formula & space group & theory & volume of the unit cell [Å³] & number of formula units Z \\
\hline
Cs$_2$CdHfS$_4$ & Fddd, #70 & DFT (PBE) & 2335 & 8 \\